Simulation summary

Li2AgGa2 (R-3m), (0001) surface | DFT (r2SCAN) | electron work function 2.65 eV
Mg14NiMnO16 (P4/mmm), at 600 K | r2SCAN+U | κL ∥ a (within one 100 nm grain) 7.6 W m-1 K-1 | b-axis lattice thermal conductivity of a single 100 nm grain 7.6 W m-1 K-1 | κL ∥ c (within one 100 nm grain) 8.2 W m-1 K-1